Compound  Symmetry  System  Functional  Calculated smallest direct gap [eV]
InBPSb  R3m, No. 160  -1.5% equibiaxial strain in (0001)  WC  0.763